ZnScCrS4 (space group No. 74) by r²SCAN shifted to the HSE06 gap -> computed absorption onset energy minus bandgap 0.41 eV, lowest photon energy with direct absorption coefficient α_dir ≥ 10 μm⁻¹ 2.81 eV, direct-transition absorption coefficient α(589 nm) 0.16 per μm, ideal solar conversion efficiency of a 0.5 micron thick PV cell without phonon-assisted absorption 13.9 %
BiSe2 (space group No. 12) by r²SCAN shifted to the HSE06 gap with spin–orbit coupling -> computed absorption onset energy minus bandgap 0.18 eV, lowest photon energy with direct absorption coefficient α_dir ≥ 10 μm⁻¹ 1.57 eV, direct-transition absorption coefficient α(589 nm) 23 per μm, ideal solar conversion efficiency of a 0.5 micron thick PV cell without phonon-assisted absorption 26.4 %
AgHg3F7 (space group No. 12) by r²SCAN shifted to the HSE06 gap -> computed absorption onset energy minus bandgap 0.71 eV, lowest photon energy with direct absorption coefficient α_dir ≥ 10 μm⁻¹ 4.72 eV, direct-transition absorption coefficient α(589 nm) 0.74 per μm, ideal solar conversion efficiency of a 0.5 micron thick PV cell without phonon-assisted absorption 14.5 %
K3BiPu2O9 (space group No. 8) by r²SCAN shifted to the HSE06 gap -> computed absorption onset energy minus bandgap 0.18 eV, lowest photon energy with direct absorption coefficient α_dir ≥ 10 μm⁻¹ 2.27 eV, direct-transition absorption coefficient α(589 nm) 0.00 per μm, ideal solar conversion efficiency of a 0.5 micron thick PV cell without phonon-assisted absorption 16.9 %
BiMnO4 (space group No. 88) by r²SCAN+U shifted to the HSE06 gap -> computed absorption onset energy minus bandgap 0.07 eV, lowest photon energy with direct absorption coefficient α_dir ≥ 10 μm⁻¹ 2.28 eV, direct-transition absorption coefficient α(589 nm) 0.00 per μm, ideal solar conversion efficiency of a 0.5 micron thick PV cell without phonon-assisted absorption 17.8 %
Cs2RuTe3O12 (space group No. 166) by r²SCAN shifted to the HSE06 gap -> computed absorption onset energy minus bandgap 0.04 eV, lowest photon energy with direct absorption coefficient α_dir ≥ 10 μm⁻¹ 2.90 eV, direct-transition absorption coefficient α(589 nm) 0.00 per μm, ideal solar conversion efficiency of a 0.5 micron thick PV cell without phonon-assisted absorption 12.7 %
InGeSe (space group No. 166) by r²SCAN+rVV10 shifted to the HSE06 gap -> computed absorption onset energy minus bandgap 0.23 eV, lowest photon energy with direct absorption coefficient α_dir ≥ 10 μm⁻¹ 2.38 eV, direct-transition absorption coefficient α(589 nm) 7.6 per μm, ideal solar conversion efficiency of a 0.5 micron thick PV cell without phonon-assisted absorption 20.8 %
Hf3N4 (space group No. 62) by r²SCAN shifted to the HSE06 gap -> computed absorption onset energy minus bandgap 0.46 eV, lowest photon energy with direct absorption coefficient α_dir ≥ 10 μm⁻¹ 3.43 eV, direct-transition absorption coefficient α(589 nm) 0.11 per μm, ideal solar conversion efficiency of a 0.5 micron thick PV cell without phonon-assisted absorption 12.7 %
Cs2Cu2TiS4 (space group P42/mcm) by r²SCAN+rVV10 shifted to the HSE06 gap -> computed absorption onset energy minus bandgap 0.48 eV, lowest photon energy with direct absorption coefficient α_dir ≥ 10 μm⁻¹ 3.37 eV, direct-transition absorption coefficient α(589 nm) 0.00 per μm, ideal solar conversion efficiency of a 0.5 micron thick PV cell without phonon-assisted absorption 3.6 %
SrSbS2F (space group P-1) by r²SCAN+rVV10 shifted to the HSE06 gap -> computed absorption onset energy minus bandgap 0.26 eV, lowest photon energy with direct absorption coefficient α_dir ≥ 10 μm⁻¹ 2.46 eV, direct-transition absorption coefficient α(589 nm) 0.20 per μm, ideal solar conversion efficiency of a 0.5 micron thick PV cell without phonon-assisted absorption 16.4 %
Nb2CoIrSn2 (space group No. 6) by r²SCAN shifted to the HSE06 gap -> computed absorption onset energy minus bandgap 0.39 eV, lowest photon energy with direct absorption coefficient α_dir ≥ 10 μm⁻¹ 2.11 eV, direct-transition absorption coefficient α(589 nm) 9.9 per μm, ideal solar conversion efficiency of a 0.5 micron thick PV cell without phonon-assisted absorption 22.2 %
KCrP2Se5S2 (space group No. 5) by r²SCAN+rVV10 shifted to the HSE06 gap -> computed absorption onset energy minus bandgap 0.09 eV, lowest photon energy with direct absorption coefficient α_dir ≥ 10 μm⁻¹ 2.93 eV, direct-transition absorption coefficient α(589 nm) 0.00 per μm, ideal solar conversion efficiency of a 0.5 micron thick PV cell without phonon-assisted absorption 9.9 %
K2Tc3S6 (space group C2/c) by r²SCAN shifted to the HSE06 gap -> computed absorption onset energy minus bandgap 0.11 eV, lowest photon energy with direct absorption coefficient α_dir ≥ 10 μm⁻¹ 2.20 eV, direct-transition absorption coefficient α(589 nm) 6.2 per μm, ideal solar conversion efficiency of a 0.5 micron thick PV cell without phonon-assisted absorption 23.7 %
Co2(SO4)3 (space group No. 167) by r²SCAN+U shifted to the HSE06 gap -> computed absorption onset energy minus bandgap 0.03 eV, lowest photon energy with direct absorption coefficient α_dir ≥ 10 μm⁻¹ 2.45 eV, direct-transition absorption coefficient α(589 nm) 0.00 per μm, ideal solar conversion efficiency of a 0.5 micron thick PV cell without phonon-assisted absorption 18.1 %
RbCo2F6 (space group No. 12) by r²SCAN+U shifted to the HSE06 gap -> computed absorption onset energy minus bandgap 0.00 eV, lowest photon energy with direct absorption coefficient α_dir ≥ 10 μm⁻¹ 0.56 eV, direct-transition absorption coefficient α(589 nm) 0.11 per μm
SrTeS2 (space group No. 15) by r²SCAN+rVV10 shifted to the HSE06 gap -> computed absorption onset energy minus bandgap 0.15 eV, lowest photon energy with direct absorption coefficient α_dir ≥ 10 μm⁻¹ 1.80 eV, direct-transition absorption coefficient α(589 nm) 25 per μm, ideal solar conversion efficiency of a 0.5 micron thick PV cell without phonon-assisted absorption 27.8 %
Na2Tl3I3Br2 (space group No. 139) by r²SCAN shifted to the HSE06 gap with spin–orbit coupling -> computed absorption onset energy minus bandgap 0.04 eV, lowest photon energy with direct absorption coefficient α_dir ≥ 10 μm⁻¹ 3.23 eV, direct-transition absorption coefficient α(589 nm) 0.00 per μm, ideal solar conversion efficiency of a 0.5 micron thick PV cell without phonon-assisted absorption 10.7 %
Ra3PbSe4 (space group No. 65) by r²SCAN shifted to the HSE06 gap with spin–orbit coupling -> computed absorption onset energy minus bandgap 0.12 eV, lowest photon energy with direct absorption coefficient α_dir ≥ 10 μm⁻¹ 2.76 eV, direct-transition absorption coefficient α(589 nm) 0.00 per μm, ideal solar conversion efficiency of a 0.5 micron thick PV cell without phonon-assisted absorption 13.3 %
Rb2HgFeBr6 (space group No. 12) by r²SCAN+U+rVV10 shifted to the HSE06 gap -> computed absorption onset energy minus bandgap 0.79 eV, lowest photon energy with direct absorption coefficient α_dir ≥ 10 μm⁻¹ 2.95 eV, direct-transition absorption coefficient α(589 nm) 0.18 per μm, ideal solar conversion efficiency of a 0.5 micron thick PV cell without phonon-assisted absorption 10.6 %
CaSnSiS4 (space group P21/m) by r²SCAN+rVV10 shifted to the HSE06 gap -> computed absorption onset energy minus bandgap 0.61 eV, lowest photon energy with direct absorption coefficient α_dir ≥ 10 μm⁻¹ 3.52 eV, direct-transition absorption coefficient α(589 nm) 0.00 per μm, ideal solar conversion efficiency of a 0.5 micron thick PV cell without phonon-assisted absorption 3.0 %
ordered SnSe0.75S0.25 (space group No. 6) by r²SCAN+rVV10 shifted to the HSE06 gap -> computed absorption onset energy minus bandgap 0.45 eV, lowest photon energy with direct absorption coefficient α_dir ≥ 10 μm⁻¹ 1.86 eV, direct-transition absorption coefficient α(589 nm) 30 per μm, ideal solar conversion efficiency of a 0.5 micron thick PV cell without phonon-assisted absorption 20.2 %
CsZnF4 (space group C2/c) by r²SCAN shifted to the HSE06 gap -> computed absorption onset energy minus bandgap 0.02 eV, lowest photon energy with direct absorption coefficient α_dir ≥ 10 μm⁻¹ 1.94 eV, ideal solar conversion efficiency of a 0.5 micron thick PV cell without phonon-assisted absorption 25.3 %
La2AgCuO2Se2 (space group P-4m2) by r²SCAN shifted to the HSE06 gap -> computed absorption onset energy minus bandgap 0.06 eV, lowest photon energy with direct absorption coefficient α_dir ≥ 10 μm⁻¹ 3.17 eV, direct-transition absorption coefficient α(589 nm) 0.00 per μm, ideal solar conversion efficiency of a 0.5 micron thick PV cell without phonon-assisted absorption 13.2 %
C10H6N2O4S (space group P-1) by r²SCAN+rVV10 shifted to the HSE06 gap -> computed absorption onset energy minus bandgap 0.06 eV, lowest photon energy with direct absorption coefficient α_dir ≥ 10 μm⁻¹ 3.03 eV, direct-transition absorption coefficient α(589 nm) 0.00 per μm, ideal solar conversion efficiency of a 0.5 micron thick PV cell without phonon-assisted absorption 10.7 %
FeGe2F6 (space group No. 15) by r²SCAN+U+rVV10 shifted to the HSE06 gap -> computed absorption onset energy minus bandgap 0.43 eV, lowest photon energy with direct absorption coefficient α_dir ≥ 10 μm⁻¹ 2.55 eV, direct-transition absorption coefficient α(589 nm) 0.76 per μm, ideal solar conversion efficiency of a 0.5 micron thick PV cell without phonon-assisted absorption 17.4 %
NaLi2LaAs2 (space group No. 164) by r²SCAN shifted to the HSE06 gap -> computed absorption onset energy minus bandgap 0.61 eV, lowest photon energy with direct absorption coefficient α_dir ≥ 10 μm⁻¹ 1.93 eV, direct-transition absorption coefficient α(589 nm) 17 per μm, ideal solar conversion efficiency of a 0.5 micron thick PV cell without phonon-assisted absorption 16.1 %
AgScI4 (space group No. 10) by r²SCAN+rVV10 shifted to the HSE06 gap -> computed absorption onset energy minus bandgap 0.75 eV, lowest photon energy with direct absorption coefficient α_dir ≥ 10 μm⁻¹ 2.76 eV, direct-transition absorption coefficient α(589 nm) 0.53 per μm, ideal solar conversion efficiency of a 0.5 micron thick PV cell without phonon-assisted absorption 12.4 %
Sr2AlSiP (space group P21/m) by r²SCAN+rVV10 shifted to the HSE06 gap -> computed absorption onset energy minus bandgap 0.54 eV, lowest photon energy with direct absorption coefficient α_dir ≥ 10 μm⁻¹ 1.41 eV, direct-transition absorption coefficient α(589 nm) 26 per μm, ideal solar conversion efficiency of a 0.5 micron thick PV cell without phonon-assisted absorption 14.9 %
KNpCl6 (space group No. 148) by r²SCAN+rVV10 shifted to the HSE06 gap -> computed absorption onset energy minus bandgap 0.22 eV, lowest photon energy with direct absorption coefficient α_dir ≥ 10 μm⁻¹ 3.56 eV, direct-transition absorption coefficient α(589 nm) 0.00 per μm, ideal solar conversion efficiency of a 0.5 micron thick PV cell without phonon-assisted absorption 5.2 %
Cs3Nb2S11 (space group No. 14) by r²SCAN+rVV10 shifted to the HSE06 gap -> computed absorption onset energy minus bandgap 0.02 eV, lowest photon energy with direct absorption coefficient α_dir ≥ 10 μm⁻¹ 2.90 eV, direct-transition absorption coefficient α(589 nm) 0.00 per μm, ideal solar conversion efficiency of a 0.5 micron thick PV cell without phonon-assisted absorption 14.0 %
K2AuAsS4 (space group No. 11) by r²SCAN+rVV10 shifted to the HSE06 gap -> computed absorption onset energy minus bandgap 0.33 eV, lowest photon energy with direct absorption coefficient α_dir ≥ 10 μm⁻¹ 3.58 eV, direct-transition absorption coefficient α(589 nm) 0.95 per μm, ideal solar conversion efficiency of a 0.5 micron thick PV cell without phonon-assisted absorption 19.0 %
Cu10Fe2Sb4S13 (space group No. 121) by r²SCAN shifted to the HSE06 gap -> computed absorption onset energy minus bandgap 0.09 eV, lowest photon energy with direct absorption coefficient α_dir ≥ 10 μm⁻¹ 1.54 eV, direct-transition absorption coefficient α(589 nm) 35 per μm, ideal solar conversion efficiency of a 0.5 micron thick PV cell without phonon-assisted absorption 29.7 %